r²SCAN run on Ac3PaP2N8 (P-3m1) finished: distance to the convex hull = 0.0 meV/atom, cohesive energy per atom = 5.91 eV per atom, crystal density = 8.61 g cm⁻³, E_form (SOC) = -1.483 eV per atom
r²SCAN run on monoclinic As2Be (C2/c), at T = 300 K finished: wavenumber below which modes carry 50% of the heat in a polycrystal with 100 nm grains = 97 cm-1, wavenumber below which modes carry 90% of the heat in a polycrystal with 100 nm grains = 194 cm-1
r²SCAN run on rhombohedral CaLaY2 (R-3m) finished: ε2 at 3 eV excluding the intraband (Drude) term = 6.3, ε2 at 5 eV excluding the intraband (Drude) term = 2.8
r2SCAN + SOC run on orthorhombic AsCa3Sb (Pmmn), n-type conduction (remark: The undoped crystal's own electrons and holes change the coefficient by 10 μV/K or more up to 10¹⁸ per cm³ at 900 K, and the second set's often at heavier doping and lower temperature too. Those values hang on the gap, and on giving electrons and holes the same relaxation time. r2SCAN usually makes a gap too narrow. HSE06 gives these bands a gap of 1.19 eV) finished: S at carrier concentration 1e+18 cm⁻³ and T = 600 K = -615 μV K⁻¹, S at carrier concentration 1e+19 cm⁻³ and T = 600 K = -420 μV K⁻¹, S at carrier concentration 1e+20 cm⁻³ and T = 600 K = -248 μV K⁻¹, S at carrier concentration 1e+21 cm⁻³ and T = 600 K = -106 μV K⁻¹
HSE06 run on Hf0.625Zr0.375O2 (P2_1/c), substitutionally disordered alloy finished: computed energy gap including spin-orbit interaction = 5.41 eV, computed minimum direct band gap = 5.48 eV, computed bandgap bowing coefficient b = 0.40 eV
r2SCANh run on tetragonal O14SeSi4Sm8Te5 (I4_1/amd) (remark: 4f levels left out) finished: computed bandgap energy = 2.7 eV
r²SCAN run on tetragonal AlGaSe4Zn (I-4), at T = 600 K finished: wavenumber below which modes carry 50% of the heat in a polycrystal with 100 nm grains = 51 cm-1, wavenumber below which modes carry 90% of the heat in a polycrystal with 100 nm grains = 89 cm-1
r²SCAN run on orthorhombic F6PdRbRh (Imma) finished: number of 4p electrons per rubidium atom in filled states = 6.0, Rb 4p-band center vs. VBM (occupied states) = -9.75 eV, number of 4d electrons per palladium atom in filled states = 8.3, Pd 4d-band center vs. VBM (occupied states) = -1.95 eV, number of 4d electrons per rhodium atom in filled states = 7.1, Rh 4d-band center vs. VBM (occupied states) = -2.20 eV